Simulation summary

| Formula | Space group | System | Theory | Remark | Result |
|---|---|---|---|---|---|
| hexagonal C (0001) deposited on β-BaB2O4 (11-20) | - | - | r²SCAN+rVV10 | - | shortest distance across 2.79 Å; interface dipole -0.111 eV |
| intermetallic CaAu6Al3 | P1 | - | DFT (r2SCAN) | - | interband ε2 (0.5 eV) 147; interband ε2 (0.75 eV) 86; interband ε2 (1 eV) 57; interband ε2 (1.25 eV) 40; interband ε2 (1.5 eV) 28; interband ε2 (2 eV) 16 |
| vertical Cu2WS4/MoSTe heterostructure of monolayers | - | - | r²SCAN+rVV10 with HSE06 band edges | - | electron barrier from the lower sheet into the upper -0.560 eV |
| B6Bi5Cs4Sb6 | R3 | - | hybrid DFT (HSE06) | - | theoretical least direct gap 0.78 eV; density 5.09 g/cm³; energy above competing phases 61 meV/atom |
| YCo4B (yttrium cobalt boride) | P6/mmm | - | DFT (r2SCAN) | - | mean phonon frequency (Y) 145 cm-1; mean phonon frequency (Co) 201 cm-1; mean phonon frequency (B) 503 cm-1 |
| C8Nb3Si5 | P3m1 | - | DFT (r2SCAN) | - | lattice constant a 3.183 Å; lattice constant c 21.59 Å; density 4.516 g/cm³; mean distance to the nearest neighbour 1.937 Å |
| intermetallic HfTiNbPd | P4mm | - | DFT (PBEsol) | - | density of states within about 0.2 eV of the Fermi level 0.804 states/eV per atom; mean Fermi velocity 3.900 10⁵ m/s; shear modulus (Hill average) 53.93 GPa; Young's modulus (Hill average) 144.9 GPa; elastic constant C11 202.8 GPa; elastic constant C12 147.3 GPa |
| MgMnO6SiZn | Cmce | - | r²SCAN+U | - | electrons per atom (filled shells, O 2p) 5.2; band centre from the valence band top (filled shells, O 2p) -2.80 eV |
| Ni3B2 | Immm | +2% uniaxial strain along [001], other dimensions held | DFT (PBEsol) | - | density of states within about 0.2 eV of the Fermi level 0.412 states/eV per atom; energy relative to the unstrained cell 3.835 meV/atom; uniaxial stress, positive in tension 7.258 GPa |
| Sr3SnSe4 (strontium tin selenide) | P4/mmm | - | HSE06 + spin-orbit coupling | - | undoped Seebeck coefficient (600 K) 25 μV/K; undoped Seebeck coefficient (900 K) 10 μV/K |
| Tl2MoI6 (thallium molybdenum iodide) | R-3 | - | r²SCAN+U+rVV10 | - | volume 38.0 Å³ per atom |
| Ca5NbO6 (calcium niobium oxide) | C2/m | under uniaxial strain of +1.2% in the [100] direction | PET-OMat-S (machine-learned potential) | - | energy relative to the unstrained cell 1.083 meV/atom; uniaxial stress, positive in tension 2.113 GPa |
| HfTi5N5 | C2/m | - | DFT (r2SCAN) | - | interband ε2 (3 eV) 6.1; interband ε2 (5 eV) 6.6 |
| intermetallic Mn14FeGa | Amm2 | - | SevenNet-0 (machine-learned potential) | without LO-TO splitting | highest zone-center phonon 310 cm⁻¹ |
| intermetallic La9AlSn2(100) | P4/mmm | La3AlSn2 termination above 6 La | DFT (r2SCAN) | - | work function 2.56 eV |
| C19H8AuCl10Tl | P-1 | - | r²SCAN+rVV10 | - | mean Bader charge (Tl) 0.72 e; mean Bader charge (Au) 0.16 e; mean Bader charge (C) 0.04 e; mean Bader charge (H) 0.05 e; mean Bader charge (Cl) -0.21 e |
| C18H12O4S4 | P-1 | - | r²SCAN+rVV10 | - | electron effective mass 2.90 electron masses |
| CuFO2Sr2 | R-3m | - | DFT (r2SCAN) | - | strongest infrared line 375 cm-1; strongest infrared line's intensity 811 km/mol; total infrared intensity 1913 km/mol; highest polar longitudinal frequency 694 cm-1 |
| O8SeTi3 | P1 | - | hybrid DFT (HSE06) | - | theoretical least direct gap 4.16 eV; theoretical band gap with spin-orbit coupling 3.94 eV |
| intermetallic OsCu2Zn3 | Cmmm | - | DFT (r2SCAN) | - | bulk modulus 168 GPa |
| Hf3MnRh2 | P4/mmm | - | DFT (r2SCAN) | - | plasma frequency 4.58 eV; rms Fermi velocity 5.29 ×10⁵ m/s; resistivity times mean free path 12.9 ×10⁻¹⁶ Ω m²; lowest plasma frequency 3.15 eV; highest plasma frequency 5.14 eV; resistivity times mean free path along best axis 10.5 ×10⁻¹⁶ Ω m² |
| Al–Ca–B–O–N glass (30.8 at.% Al, 6.7 at.% Ca, 4.6 at.% B, 53.8 at.% O and 4 at.% N) | - | - | r²SCAN with HSE06's shift | a learned potential made the glass | theoretical Tauc gap 5.244 eV; refractive index at 633 nm 1.689 |
| Ca2Au4Zn3Sn | P-4m2 | - | DFT (r2SCAN) | - | states at Fermi level with spin-orbit coupling 0.39 per eV per atom |
| Sr2Pt4Ge3Bi | P-4m2 | - | DFT (r2SCAN) | - | absorption of a small sphere in water (400 to 700 nm) 27 μm²/μm³; absorption of a small sphere in water (700 to 1350 nm) 5.3 μm²/μm³ |